Computed values

Calculations on K4AgAlSn2 in C2/m with PBEsol yield a cell volume V (Z = 2) of 549.6 Å³.